First-principles data

* La1 Nb2 O8 Sc1 [I-4, no. 82]: PBEsol (remark: doubtful) conduction-band effective mass 4.33 mₑ
* Pb2 S3 Se1 Zn2 [P3m1, no. 156]: TASK conduction-band effective mass 0.51 mₑ
* Ba1 In2 O4 [P2_1/m, no. 11]: PBEsol conduction-band effective mass 0.32 mₑ
* MgCdS2 [P3m1]: PBEsol conduction-band effective mass 0.19 mₑ